We ran HSE06 on Hf₃Rh₅ [Pbam] and found that its unit-cell volume is 257.1 Å³ and its number of atoms in the cell is 16.
When TaNi₆Tl [P4/mmm] is calculated with MACE-MPA-0 (machine-learned potential), the unit-cell volume (Z = 1) is 104.1 Å³ and the volume per atom is 13.02 Å³.
When SrHfSi₂O₇ [Cmcm] is calculated with SevenNet-l3i5+D3(BJ) (machine-learned potential), the unit-cell volume (44 atoms) is 573.1 Å³ and the volume per atom is 13.02 Å³.
We ran r2SCAN on CaRh₂O₄ [Pmmn] and found that its unit-cell volume is 173.5 Å³, its number of atoms in the cell is 14 and its volume per atom is 12.39 Å³.
When sodium hydroxide [Pbcm] is calculated with r2SCAN, the unit-cell volume (12 atoms) is 113.6 Å³ and the volume per atom is 9.470 Å³.
When Nb₂GeO₆ [C2/c] is calculated with MACE-MPA-0 (machine-learned potential), the unit-cell volume (36 atoms) is 479.7 Å³.
When BaRh2 [Fd-3m] is calculated with MACE-MPA-0 (machine-learned potential), the unit-cell volume is 499.9 Å³ and the number of atoms in the cell is 24.
When NaCl-type indium monotelluride is calculated with vdW-DF-cx, the unit-cell volume is 236.5 Å³ and the number of formula units Z is 4.
When Li₇CaCu [P4mm] is calculated with r2SCAN, the unit-cell volume is 192.1 Å³ and the number of formula units Z is 1.
When potassium niobate [Pm-3m] is calculated with r2SCAN, the unit-cell volume (Z = 1) is 63.82 Å³ and the volume per atom is 12.76 Å³.
We ran HSE06 on Pb₃SnSe₃Te [R3m] and found that its unit-cell volume (hexagonal axes, 24 atoms) is 722.5 Å³.
When Mg₂InB₃ [C2/m] is calculated with r2SCAN, the unit-cell volume is 312.0 Å³ and the number of atoms in the cell is 24.
When NaPa(AsO₄)₂ [I-4m2] is calculated with r2SCAN, the unit-cell volume is 312.5 Å³ and the number of formula units Z is 2.
When ZrSi₅C₃Ge₃ [P3m1] is calculated with PBE, the unit-cell volume is 199.5 Å³, the number of atoms in the cell is 12 and the volume per atom is 16.63 Å³.
When TaNbSb₂O₁₀ [Pm] is calculated with PET-MAD-S 1.6 (machine-learned potential), the unit-cell volume is 192.1 Å³ and the number of formula units Z is 1.
When Rb2KAuSe2 [R3m] is calculated with PBEsol, the unit-cell volume (hexagonal axes) is 641.9 Å³ and the number of atoms in the cell is 18.
When wurtzite cadmium sulfide [P6₃mc] is calculated with CHGNet 0.3.0+D3(BJ) (machine-learned potential), the unit-cell volume (Z = 2) is 101.2 Å³.
When Ba₂LaZrO₆ [C2/m] is calculated with SCAN+rVV10, the unit-cell volume is 332.2 Å³, the number of formula units Z is 2 and the volume per atom is 16.61 Å³.
We ran PBEsol on In₄Al₂PSb₅ [P3m1] and found that its unit-cell volume (Z = 1) is 373.5 Å³ and its volume per atom is 31.12 Å³.
When α-lead tin fluoride [P4/nmm] is calculated with r2SCAN+rVV10, the unit-cell volume (12 atoms) is 186.6 Å³ and the volume per atom is 15.55 Å³.
We ran PBEsol on Li₄Sc₂BiSbS₈ [P-1] and found that its unit-cell volume is 301.5 Å³, its number of formula units Z is 1 and its volume per atom is 18.84 Å³.
We ran r2SCAN on fcc cobalt and found that its unit-cell volume (4 atoms) is 43.44 Å³.
When θ-copper dialuminide [I4/mcm] is calculated with vdW-DF-cx, the unit-cell volume (Z = 4) is 175.4 Å³.
When BeSnPBi [Cc] is calculated with HSE06, the unit-cell volume (Z = 4) is 391.1 Å³.